crystal & space group & system & functional & smallest direct energy gap from single-shot GW with r²SCAN orbitals and eigenvalues [eV] & energy of the minimum direct gap above E$_{g}$ in r²SCAN-based G₀W₀ [eV] \\
\hline
K$_{8}$SrCaW$_{4}$ReO$_{20}$(AsO$_{4}$) & R3 & - & G0W0 from r2SCAN & 6.00 & 0.07 \\
K$_{4}$P$_{2}$O$_{6}$·4H$_{2}$O & Cc & - & G0W0 from r2SCAN & 7.85 & 0.15 \\
Tl2ReO3F3 & P3m1 & start: r²SCAN & G0W0 from r2SCAN & 5.37 & 0.25 \\
Cd2ZnGaSbTe3 & Pmn21 & start: r²SCAN & G0W0 from r2SCAN & 1.45 & 0.00 \\